First-principles data

Calculations on a Ge_Pt center in L12 CrPt₃ (space group Pm3̄m) (with 4.17% germanium) with DFT-r2SCAN yield a density of states within about 0.4 eV of the Fermi energy of 0.934 states/eV per atom, a degree of spin polarisation around E_F of 58.80 %, a net spin magnetic moment per cell of 24.88 μB and a highest spin moment of any atom of 3.248 μB.